Simulation summary

Ag2 Cu1 Pd3 (Cmmm); r2SCAN; resistivity times mean free path along worst axis: 12.8 ×10⁻¹⁶ Ω m²
Al1 Ir4 Sc5 (P4/mmm); r2SCAN; resistivity times mean free path along worst axis: 34.6 ×10⁻¹⁶ Ω m²; spin polarisation of current: 13 %
As4 Ni4 V2 Zr1 (Pm); r2SCAN; resistivity times mean free path along worst axis: 194 ×10⁻¹⁶ Ω m²
C2 Sc1 W1 (R-3m); r2SCAN; resistivity times mean free path along worst axis: 10.7 ×10⁻¹⁶ Ω m²